DFT results

HSE06 predicts that tetragonal PdTa2 (#129) has a formation energy of -0.3 eV/atom. r²SCAN gives ThP7 (P212121) a mean Bader charge (Th) of 2.10 e and a mean Bader charge (P) of -0.30 e.